First-principles data

* Mo1 N4 Ti4 (I4/m): r²SCAN magnetic moment per formula unit 0.00 μB
* Cl1 H5 O2 Si2 (P21): r2SCAN+rVV10 total spin moment 0.00 μB per formula unit
* Co1 Fe1 Mn1 Pt1 (P4mm): optB86b-vdW (remark: another spin order may be lower) net moment 8.42 μB per formula unit
* Na2Rh3O6 (C2/m): r²SCAN total magnetic moment per formula unit 1.0 μB
* Ca1 In1 N3 Sc4 (Cmcm): r²SCAN net magnetic moment 0.00 μB per formula unit
* FeHf(BO3)2 (P-1): PBE total magnetic moment per formula unit 0.00 μB
* Co1 Lu6 Ni4 Rh1 (I4/mmm): vdW-DF-cx (remark: another spin order may be lower) net magnetic moment per formula unit 0.51 μB
* K2OsH5Br (I4mm): PBE (remark: not the ground state) net moment 2.00 μB/formula unit
* Rb4Y11ScHf8O36 (R-3m): r2SCAN+rVV10 net moment per formula unit 0.00 μB
* N30 Pd8 Zr33 (P-1): r²SCAN net moment 0.00 μB per formula unit
* Ru3OsSi4 (Im-3m): r²SCAN magnetic moment 0.00 μB per formula unit
* TaCo2B3 (Pnma): r²SCAN net moment 1.7 μB per formula unit
* Ca2YH7 (Imm2): r²SCAN total spin moment 0.00 μB per formula unit
* Al1 Nd1 Si2 (P-3m1): HSE06 (remark: another spin order may be lower) magnetic moment 3.11 μB/formula unit
* gadolinium(III) sulfide (P-4m2): PBE net magnetic moment 0.00 μB per formula unit
* At4 Eu1 O12 Pd1 (C2): r²SCAN magnetic moment 6.75 μB/formula unit